strontium rhodium indium boride (Sr2Rh5InB2) in P4/mbm, no. 127
functional: r²SCAN
worst-axis ρ0λ: 20.6 ×10⁻¹⁶ Ω m²

strontium palladium gallium arsenide (Sr2Pd6GaAs) in R-3m, no. 166
functional: r²SCAN
worst-axis ρ0λ: 359 ×10⁻¹⁶ Ω m²

strontium fluoride (SrF) in Fddd, no. 70
functional: r²SCAN
worst-axis ρ0λ: 83.5 ×10⁻¹⁶ Ω m²

Fe-Ni-Ir compound Fe2Ni3Ir in P2_1/m, no. 11
functional: r²SCAN
worst-axis ρ0λ: 16.6 ×10⁻¹⁶ Ω m²
spin polarization P of the electric current: 54 %

Zr-Ru-Pt compound ZrRuPt2 in P4/mmm, no. 123
functional: r²SCAN
worst-axis ρ0λ: 11.7 ×10⁻¹⁶ Ω m²

Sr-Ru-Ga compound SrRu2Ga5 in Immm, no. 71
functional: r²SCAN
worst-axis ρ0λ: 24.4 ×10⁻¹⁶ Ω m²

Cu-Ag compound Cu7Ag in Cmmm, no. 65
functional: r²SCAN
worst-axis ρ0λ: 7.38 ×10⁻¹⁶ Ω m²

La3RhAu2 in C2/m
functional: r²SCAN
worst-axis ρ0λ: 23.8 ×10⁻¹⁶ Ω m²

terbium copper silicide (TbCuSi) in P6_3/mmc, no. 194
functional: r²SCAN
worst-axis ρ0λ: 49.6 ×10⁻¹⁶ Ω m²

calcium nickel germanide (Ca3Ni2Ge4) in C2/m, no. 12
functional: r²SCAN
worst-axis ρ0λ: 41.5 ×10⁻¹⁶ Ω m²

Mg-Pd-Ag compound Mg2Pd5Ag in I4/mmm, no. 139
functional: r²SCAN
worst-axis ρ0λ: 11.1 ×10⁻¹⁶ Ω m²

Fe2YGeC in Cmcm, no. 63
functional: r²SCAN
worst-axis ρ0λ: 50.9 ×10⁻¹⁶ Ω m²

La-Rh-Ga compound La2Rh2Ga in Cmce, no. 64
functional: r²SCAN
worst-axis ρ0λ: 20.3 ×10⁻¹⁶ Ω m²

Zr-Ga compound ZrGa2 in Imma, no. 74
functional: r²SCAN
worst-axis ρ0λ: 44.3 ×10⁻¹⁶ Ω m²

La-Au-Al compound La2AuAl in P2_1/m, no. 11
functional: r²SCAN
worst-axis ρ0λ: 37.9 ×10⁻¹⁶ Ω m²

AmTaN3 in Pnma
functional: r²SCAN
worst-axis ρ0λ: 67.4 ×10⁻¹⁶ Ω m²
spin polarization P of the electric current: 100 %

Ba-Rh-Ir-Ga compound BaRhIrGa2 in I-4m2, no. 119
functional: r²SCAN
worst-axis ρ0λ: 43.9 ×10⁻¹⁶ Ω m²

La6SbAs2S3 in C2/m, no. 12
functional: r²SCAN+rVV10
worst-axis ρ0λ: 27.0 ×10⁻¹⁶ Ω m²

Rh4CuIn3 in P4/mmm
functional: r²SCAN
worst-axis ρ0λ: 15.9 ×10⁻¹⁶ Ω m²

titanium chromium zinc carbide (Ti2Cr4Zn3C3) in C2/c, no. 15
functional: r²SCAN
worst-axis ρ0λ: 72.6 ×10⁻¹⁶ Ω m²

Ba-Pt-Al compound BaPt4Al6 in P-6m2, no. 187
functional: r²SCAN
worst-axis ρ0λ: 29.9 ×10⁻¹⁶ Ω m²

gold germanide (AuGe) in Fddd, no. 70
functional: r²SCAN
worst-axis ρ0λ: 9.78 ×10⁻¹⁶ Ω m²

Co-Ni-Pd compound Co2NiPd6 in C2/m, no. 12
functional: r²SCAN
worst-axis ρ0λ: 11.4 ×10⁻¹⁶ Ω m²
spin polarization P of the electric current: 48 %

La-Pd-Al compound La5Pd2Al3 in Cmcm, no. 63
functional: r²SCAN
worst-axis ρ0λ: 42.0 ×10⁻¹⁶ Ω m²